KScS2 (space group R-3m); DFT (PBEsol); softest optical mode frequency at q = 0 (negative if unstable): 117.6 cm⁻¹; average ε∞: 5.836; long-wavelength index of refraction (isotropic average): 2.416; birefringence Δn (ne − no): -0.435
L12 Fe3Ga (space group Pm-3m, #221), (001) biaxial strain, ε = +1%; PET-OMat-S (machine-learned potential); softest optical mode frequency at q = 0 (negative if unstable): 176.7 cm⁻¹
Mg3ZnO4 (space group Pmm2, #25), (001) biaxial strain, ε = -1.5%; DFT (PBEsol); softest optical mode frequency at q = 0 (negative if unstable): 81.97 cm⁻¹; average κL at 300 K: 28.77 W/(m K); directionally averaged lattice thermal conductivity at 300 K without isotope scattering: 29.80 W/(m K)
Ta3In (space group P4/mmm); PET-OMAD-S (machine-learned potential); softest optical mode frequency at q = 0 (negative if unstable): 119.7 cm⁻¹
molybdenum phosphide (MoP) (space group P-6m2, #187), under +1.2% shear between [11-20] and [0001]; HSE06 hybrid DFT; softest optical mode frequency at q = 0 (negative if unstable): 409.9 cm⁻¹
SrMn3O4 (space group Cmmm); MACE-MPA-0 (machine-learned potential); softest optical mode frequency at q = 0 (negative if unstable): 76.07 cm⁻¹
SrCaPd2Si2 (space group P4mm, #99); DFT (PBEsol); softest optical mode frequency at q = 0 (negative if unstable): 93.47 cm⁻¹; basal-plane resistivity due to electron-phonon scattering at 300 K: 29.19 micro-ohm cm; c-axis ρe-ph at 300 K: 75.66 micro-ohm cm; EPC constant λ: 0.553; electron mean free path at 300 K: 4.597 nm
B2 RhAl (space group Pm-3m), -3% biaxial strain in the (110) plane; r2SCAN meta-GGA; softest optical mode frequency at q = 0 (negative if unstable): 273.8 cm⁻¹
Ti4N2PSe (space group P-6m2, #187); MACE-MPA-0 (machine-learned potential); softest optical mode frequency at q = 0 (negative if unstable): 127.2 cm⁻¹
SnGe3O4 (space group P1, #1), (001) biaxial strain, ε = +1.5%; rVV10; softest optical mode frequency at q = 0 (negative if unstable): 84.55 cm⁻¹
MgCd2Zn2S5 (space group Imm2, #44), (001) biaxial strain, ε∥ = +1%, ε⊥ = 0; DFT (PBEsol); softest optical mode frequency at q = 0 (negative if unstable): 45.16 cm⁻¹
BaPtSn2 (space group R-3m, #166); HSE06 hybrid DFT; softest optical mode frequency at q = 0 (negative if unstable): 65.17 cm⁻¹
titania(B), under +0.75% shear between [001] and [010]; r2SCAN meta-GGA; softest optical mode frequency at q = 0 (negative if unstable): 126.2 cm⁻¹; average ε∞: 5.533; long-wavelength index of refraction (isotropic average): 2.352 [lab value: unstrained TiO2 (anatase, I41/amd): refractive index = 2.55 (powder); unstrained TiO2 (rutile, P42/mnm): electronic permittivity = 7.37 (weighted mean over directions)]
cubic magnesium silicide, -1.2% axial strain in the [001] direction; DFT (PBEsol); softest optical mode frequency at q = 0 (negative if unstable): 259.3 cm⁻¹
In7As2P5 (space group R3m); PET-MAD-S 1.6 (machine-learned potential); softest optical mode frequency at q = 0 (negative if unstable): 27.37 cm⁻¹
AgInTe2 (space group I-42d), -2.4% biaxial strain in the (100) plane; r2SCAN meta-GGA; softest optical mode frequency at q = 0 (negative if unstable): 25.80 cm⁻¹
vanadium diphosphide (VP2) (space group C2/m, #12), uniaxial strain ∥ [001]: +1.6%, transverse dimensions constant; r2SCAN meta-GGA; softest optical mode frequency at q = 0 (negative if unstable): 221.8 cm⁻¹
SrZrPd2 (space group P4/mmm, #123), (001) biaxial strain, ε = -1%; HSE06 hybrid DFT; softest optical mode frequency at q = 0 (negative if unstable): 61.98 cm⁻¹
PdAuIn2 (space group P-3m1, #164), (0001) biaxial strain, ε = +3%; DFT-LDA; softest optical mode frequency at q = 0 (negative if unstable): 86.67 cm⁻¹
BaPdZnIn (space group R3m, #160), in the unit cell of BaAuZnIn; HSE06 hybrid DFT; softest optical mode frequency at q = 0 (negative if unstable): 52.06 cm⁻¹
SrSi2-type barium disilicide; SG4; softest optical mode frequency at q = 0 (negative if unstable): 56.18 cm⁻¹
TiAu2 (space group I4/mmm), +1.2% biaxial strain in the (100) plane; MACE-MPA-0 (machine-learned potential); softest optical mode frequency at q = 0 (negative if unstable): 107.7 cm⁻¹
In2GaTeSe2 (space group P3m1, #156), +0.8% axial strain in the [11-20] direction; PET-OMAD-S+D3(BJ) (machine-learned potential); softest optical mode frequency at q = 0 (negative if unstable): 11.40 cm⁻¹
hafnium orthosilicate (HfSiO4) (space group F-43m, #216), -1.2% axial strain in the [110] direction; r2SCAN meta-GGA; softest optical mode frequency at q = 0 (negative if unstable): 19.48 cm⁻¹; average ε∞: 2.156; long-wavelength index of refraction (isotropic average): 1.468 [lab value: unstrained HfSiO4 (phase not stated): electronic permittivity = 3.8]
Zr3Zn (space group Pmmm); r2SCAN meta-GGA; softest optical mode frequency at q = 0 (negative if unstable): 109.8 cm⁻¹
CdBe3S3Se (space group Pmm2, #25), -3% axial strain in the [100] direction; MACE-MPA-0 (machine-learned potential); softest optical mode frequency at q = 0 (negative if unstable): 67.14 cm⁻¹
CdHg2ZnTe4 (space group R3m, #160); DFT (PBEsol); softest optical mode frequency at q = 0 (negative if unstable): 19.20 cm⁻¹; lattice thermal conductivity perpendicular to the c axis at 300 K: 1.930 W/(m K)
HfAgGa (space group P-6m2, #187), in the unit cell of HfPdGa; DFT (PBEsol); softest optical mode frequency at q = 0 (negative if unstable): 92.17 cm⁻¹
Cs2Hg3Hf2S8 (space group P-1, #2); DFT (PBEsol); softest optical mode frequency at q = 0 (negative if unstable): 22.97 cm⁻¹; average ε∞: 5.477; long-wavelength index of refraction (isotropic average): 2.340
LaNiSn (space group P63/mmc, #194); PET-OMat-S (machine-learned potential); softest optical mode frequency at q = 0 (negative if unstable): -29.50 cm⁻¹
Rb4SeTe (space group R-3m, #166), (11-20) biaxial strain, ε∥ = -3.6%, ε⊥ = 0; r2SCAN meta-GGA; softest optical mode frequency at q = 0 (negative if unstable): 31.17 cm⁻¹; average ε∞: 3.212; long-wavelength index of refraction (isotropic average): 1.792
InAl3As2Sb2 (space group R3m, #160), in the unit cell of InAl3P2Sb2; r2SCAN meta-GGA; softest optical mode frequency at q = 0 (negative if unstable): 37.81 cm⁻¹